Calculated properties

According to r²SCAN, rhombohedral Y₂Co₁₇ has a unit-cell volume (hexagonal axes, 57 atoms) of 715.9 Å³ and a volume per atom of 12.56 Å³. According to HSE06, AgInW2O8 (P2/c) has a unit-cell volume (Z = 2) of 306.5 Å³. At the SevenNet-l3i5 (machine-learned potential) level, Mg₇NiO₈ (#123) shows a unit-cell volume of 153.5 Å³, a number of formula units Z of 1 and a volume per atom of 9.591 Å³. At the PBE level, TiMoC (P3m1) shows a unit-cell volume (Z = 1) of 37.96 Å³ and a volume per atom of 12.65 Å³. At the PET-OMat-S (machine-learned potential) level, TiSi₃C₄ (#38) shows a unit-cell volume (16 atoms) of 179.9 Å³. According to PET-MAD-S 1.6 (machine-learned potential), In₂Ga₂AsSb₃ (#156) has a unit-cell volume (8 atoms) of 243.2 Å³. At the PET-OMAD-S (machine-learned potential) level, SnSi₂ (#44) shows a unit-cell volume (Z = 4) of 291.9 Å³. At the PBEsol level, Cs2CuCl (Cmcm) shows a unit-cell volume of 641.2 Å³ and a number of formula units Z of 4. According to r2SCAN+SOC, PdPb₂ (#140) has a unit-cell volume (Z = 4) of 283.1 Å³ and a volume per atom of 23.59 Å³. At the r²SCAN level, Mg₂Tl (#189) shows a unit-cell volume of 207.2 Å³ and a number of atoms in the cell of 9. According to r²SCAN, FeCr₃S₆ (#11) has a unit-cell volume of 369.6 Å³, a number of formula units Z of 2 and a volume per atom of 18.48 Å³. According to r²SCAN, Ag₅(SeO₄)F₂ (#38) has a unit-cell volume of 375.8 Å³, a number of atoms in the cell of 24 and a volume per atom of 15.66 Å³. According to r²SCAN, Ca₃GeS (#74) has a unit-cell volume (Z = 4) of 568.5 Å³. At the r2SCAN+rVV10 level, La₃RuON₄ (#127) shows a unit-cell volume (Z = 2) of 272.2 Å³. According to PET-OMAD-S (machine-learned potential), CaAu₂In (#225) has a unit-cell volume (16 atoms) of 327.8 Å³ and a volume per atom of 20.49 Å³. At the r2SCAN+U level, Na₂Fe₂MoO₅ (#5) shows a unit-cell volume of 435.2 Å³ and a number of formula units Z of 4. At the r2SCAN+rVV10 level, Zn₂(O₂)F₄ (#8) shows a unit-cell volume of 201.6 Å³, a number of formula units Z of 2 and a volume per atom of 12.60 Å³. At the r²SCAN level, NaBa₂Y₃Ag₃Te₉ (#63) shows a unit-cell volume of 2315 Å³ and a number of formula units Z of 4. At the r2SCAN+U level, YTi2O5 (Pmmn) shows a unit-cell volume (Z = 2) of 203.5 Å³. According to PBEsol, hcp Zn (P63/mmc) has a unit-cell volume of 28.52 Å³ and a number of atoms in the cell of 2. According to MACE-MPA-0 (machine-learned potential), InCu3O2 (R-3m) has a unit-cell volume (hexagonal axes, Z = 3) of 287.8 Å³ and a volume per atom of 15.99 Å³. According to r²SCAN, RbCrO₂ (#122) has a unit-cell volume (16 atoms) of 261.8 Å³. According to r²SCAN, Cu₂IrO₄ (#91) has a unit-cell volume (28 atoms) of 301.8 Å³. At the r²SCAN level, Y₃ScO (#221) shows a unit-cell volume (5 atoms) of 117.4 Å³.